First-principles data

C7H6N4O2 (space group P21/c) | r2SCAN+rVV10 | energy offset between the first and second valence bands: 0.00 eV
monoclinic C$_{12}$H$_{10}$O$_{12}$Pb$_3$ (space group C2/c) | r2SCAN+rVV10 | electron effective mass m$_e$* along the a direction: 1.7 m0 | effective mass of electrons along the crystallographic b axis: 4.3 m0 | out-of-plane (⊥ ab) electron effective mass m*: 4.5 m0
Fm-3m Rh(100) on Fm-3m MgS(100) | r2SCAN+rVV10 with HSE06 band edges (remark: this method failed a lab check: a barrier's change between two metals on one substrate) | n-type Schottky barrier: 0.95 eV | p-type Schottky barrier: 2.88 eV
MgHg2Te3 (space group Cmc21), holes | HSE06 with spin–orbit coupling | Seebeck coefficient (1e+18 cm⁻³ doping, 900 K): 554 μV K⁻¹ | Seebeck coefficient (1e+19 cm⁻³ doping, 900 K): 421 μV K⁻¹ | Seebeck coefficient (1e+20 cm⁻³ doping, 900 K): 232 μV K⁻¹ | Seebeck coefficient (1e+21 cm⁻³ doping, 900 K): 79 μV K⁻¹